First-principles data

Within DFT-r2SCAN, NbBa2N3 (C2/c, no. 15) (calculated at 600 K) is found to have a frequency below which heat is carried (50%) of 43 cm-1 and a frequency below which heat is carried (90%) of 364 cm-1. CaNiF6 (P1) was studied in DFT-r2SCAN, where its lattice constant a equals 7.455 Å, its lattice constant b equals 7.448 Å and its lattice constant c equals 7.444 Å. BaPtInGe2 (I4mm) was studied in MS2, where its computed band gap equals 0.00 eV. Ag3Pd2Mg3 (P-62m, no. 189) was studied in DFT-r2SCAN, where its nearest neighbours (Mg–Pd) equals 2.67 Å and its nearest neighbours (Ag–Ag) equals 2.88 Å. A vacant tellurium site (Va_Te) in pyrite-type MgTe2 (in the growth regime where the defect forms most readily) was studied in r²SCAN+rVV10 with HSE06 band edges, where its formation energy with Fermi level in mid gap equals 1.28 eV. Within DFT-r2SCAN, In3O4F (Cc, no. 9) is found to have an energy above hull of 84 meV/atom, a cohesive energy of 4.37 eV/atom and a density of 6.59 g/cm³. Within DFT-r2SCAN, MgZr2Zn6 (P6/mmm) is found to have a resistivity times mean free path along worst axis of 27.0 ×10⁻¹⁶ Ω m². Within DFT-r2SCAN, CuPd4BaSb2 (R-3m, no. 166) is found to have an energy of formation of -0.52 eV/atom. Within r²SCAN+rVV10, C13H12AlCl3N2 (P-1, no. 2) is found to have a mean Bader charge (N) of -1.43 e, a mean Bader charge (H) of 0.14 e, a mean Bader charge (Al) of 2.48 e, a mean Bader charge (C) of 0.10 e and a mean Bader charge (Cl) of -0.83 e. Pt3PdZr4Ge4 (P-43m, no. 215) was studied in AM05, where its volume equals 19.1 Å³/atom. Within r²SCAN+rVV10, TaLi2NaSe4 (P-42m, no. 111) is found to have a computed least direct gap with spin-orbit coupling of 2.99 eV. GeVF4 (Pmn2_1, no. 31) was studied in r²SCAN+U, where its computed non-polar reference's band gap equals 0.77 eV. Within r²SCAN+rVV10, Rb3LaY2Te6 (C2/m) is found to have a nearest neighbours (Y–Te) of 3.11 Å, a nearest neighbours (La–Te) of 3.22 Å and a nearest neighbours (Rb–Te) of 3.57 Å. RuRbCsO4 (P2_1/m, no. 11) was studied in DFT-r2SCAN, where its nearest neighbours (Ru–O) equals 1.76 Å, its nearest neighbours (Rb–O) equals 2.84 Å and its nearest neighbours (Cs–O) equals 3.15 Å. Zr8O2N (P-3m1, no. 164) was studied in DFT-r2SCAN, where its absorption of a small sphere in water (400 to 700 nm) equals 17 μm²/μm³ and its absorption of a small sphere in water (700 to 1350 nm) equals 5.5 μm²/μm³. Zr4IrPt (P4/mcc) was studied in DFT-PBEsol (remark: doubtful: the average over energy may be far from the value at the Fermi level itself, and can even change the other way), where its density of states within about 0.4 eV of the Fermi level equals 1.166 states/eV per atom.